Task: estimate the PBEsol+DMFT result for SrNiAuCd (R3m, rhombohedral).
Answer: electronic heat capacity coefficient γ 5.636 mJ/(mol K²)

Q: What does PBEsol+DMFT give for Ti₂ReSSe₅ (Cm, monoclinic)?
A: The electronic heat capacity coefficient γ is 21.492 mJ/(mol K²).

Q: What does PBEsol+DMFT give for CoPtRu₂Al₄ (P4mm, tetragonal) (constrained to the CoPtNi₂Al₄ lattice)?
A: The electronic heat capacity coefficient γ is 12.088 mJ/(mol K²).

Q: What does PBEsol+DMFT give for Cr₈InGa (P4/m, tetragonal) (shear strain of +4.5% between the [110] and [001] directions)?
A: The electronic heat capacity coefficient γ is 26.94 mJ/(mol K²).

Q: What does PBEsol+DMFT give for Cu₃MoAs₂ (P-4m2, tetragonal)?
A: The electronic heat capacity coefficient γ is 4.674 mJ/(mol K²).

Q: What does PBEsol+DMFT give for MoNAs (C2/m, monoclinic)?
A: The electronic heat capacity coefficient γ is 3.492 mJ/(mol K²).

Task: estimate the PBEsol+DMFT result for Fe₆In₂SnPb₃ (Imm2, orthorhombic) (at 3 GPa) (remark: not the ground state).
Answer: electronic heat capacity coefficient γ 429.6 mJ/(mol K²)

Task: estimate the PBEsol+DMFT result for Ti₆CN₂ (P-31m, trigonal).
Answer: electronic heat capacity coefficient γ 37.674 mJ/(mol K²)

Q: What does PBEsol+DMFT give for PdNi₂B (Cmcm, orthorhombic)?
A: The electronic heat capacity coefficient γ is 7.332 mJ/(mol K²).

Task: estimate the PBEsol+DMFT result for Co₄CuAgAl₂ (Cmmm, orthorhombic).
Answer: electronic heat capacity coefficient γ 98.80 mJ/(mol K²)

Q: What does PBEsol+DMFT give for MoFe4Au (F-43m) (-1% biaxial strain in the (001) plane)?
A: The electronic heat capacity coefficient γ is 80.16 mJ/(mol K²).

Q: What does PBEsol+DMFT give for a film, in (001) orientation, of Mg₂Pd₄Sn₃ (~9 Å thick ({0001} of the parent hexagonal lattice), outermost Sn replaced by Si)?
A: The electronic heat capacity coefficient γ is 8.136 mJ/(mol K²).